intermetallic Y₃ZrRh₄ (space group P4/mmm, no. 123), -1% biaxial strain in the (001) plane / r2SCAN / strain normal to the (001) plane 0.836 %
UCuAs2 (space group P4/nmm), +0.5% biaxial strain in the (001) plane / PBEsol / strain normal to the (001) plane -0.649 %
barium niobium oxide Ba₂Nb₅O₉ (space group P4/mmm, no. 123), +3% biaxial strain in the (001) plane / r2SCAN / strain normal to the (001) plane -1.858 %